{"formula": "TiSn3S6Se2", "sg": "R-3m", "xc": "PET-OMAD-S (machine-learned potential)", "elastic stiffness constant C44 [GPa]": 24.84, "ν_VRH": 0.236, "longitudinal sound velocity vl (polycrystalline) [km s⁻¹]": 3.952, "polycrystalline transverse sound velocity [km s⁻¹]": 2.323, "θD from elastic constants [K]": 269.8}